DFT results

Sn<sub>2</sub>Ge<sub>3</sub>C (P3m1) by HSE -> calculated band gap 0.00 eV
Sr2La2O5 (Cmce), at 300 K by r²SCAN -> frequency below which heat is carried (50%) 55 cm-1, frequency below which heat is carried (90%) 281 cm-1